Computed values

With r2SCAN meta-GGA, we obtain for Ru₂AlAs (#123) an average interband contribution to Im(ε) in the 800–2500 nm range of 13. With HSE06 hybrid DFT, we obtain for the (110) surface of HfTi2Ni4Sb4 (I-42m) (ending in HfNi2Sb2 over Ni, from the bulk band edges) a surface ionization potential (IP) of 4.83 eV. Calculations on MgPd15Sb4 (P4/mmm) with r2SCAN meta-GGA yield an absorptive part of the interband relative permittivity at 3 eV of 12 and an absorptive part of the interband relative permittivity at 5 eV of 6.4. Calculations on InAlMo₂O₈ (#164) with DFT (PBEsol) yield a lowest ω_opt(Γ) (< 0 if imaginary) of 27.74 cm-1, an average electronic part of the relative permittivity of 3.687, a polarization-averaged long-wavelength refractive index of 1.920 and a double refraction (ne − no) of -0.097. Calculations on GaV₂O₆ (#102) with HSE06 hybrid DFT yield a theoretical VBM–CBM gap of 2.36 eV. Calculations on C₂₄H₄₀N₂O₁₂ (#2) with r2SCAN+rVV10 yield a Vzz at the N nucleus of -2.94 ×10²¹ V/m², an asymmetry parameter η of the N EFG tensor of 1, a magnitude of CQ(N) of 1.45 MHz and a maximum nitrogen nuclear quadrupole resonance (NQR) frequency of 1.45 MHz. With r2SCAN meta-GGA, we obtain for Mg₂VO₃(PO₄) (#8) an enthalpy of formation of -2.77 eV per atom. With r2SCAN+rVV10, we obtain for W₃MoTe₂Se₆ (#187) an avg. Bader charge (W) of 1.01 e, an avg. Bader charge (Mo) of 1.08 e, an avg. Bader charge (Te) of -0.32 e and an avg. Bader charge (Se) of -0.58 e. Calculations on YScFe4 (F-43m) with r2SCAN meta-GGA yield a normalized volume derivative of the magnetic moment, (V/M)(dM/dV) of 0.87 and a modulus of hydrostatic compression of 103 GPa. Calculations on Ca₂BiSbO₆ (#146) with r2SCAN meta-GGA (remark: signs depend on the cell's orientation) yield a piezoelectric constant d11 of 2.0 pC/N, a piezoelectric constant d14 of 4.2 pC/N, a piezoelectric constant d15 of 14.3 pC/N, a piezoelectric constant d22 of 1.3 pC/N, a piezoelectric constant d31 of -5.8 pC/N and a piezoelectric constant d33 of 25.2 pC/N. Calculations on Hg₂SiS₄ (#121) with r2SCAN+rVV10 yield a distance between the nearest silicon and sulfur atoms of 2.13 Å and a distance between the nearest mercury and sulfur atoms of 2.55 Å. Calculations on Cr₃GeN (#115) with r2SCAN meta-GGA yield a Vzz at the Ge nucleus of 2.48 ×10²¹ V/m², an asymmetry parameter η of the Ge EFG tensor of 0.00, a magnitude of CQ(Ge) of 11.8 MHz, a maximum germanium nuclear quadrupole resonance (NQR) frequency of 1.96 MHz, a Vzz at the N nucleus of -0.51 ×10²¹ V/m² and an asymmetry parameter η of the N EFG tensor of 0.00.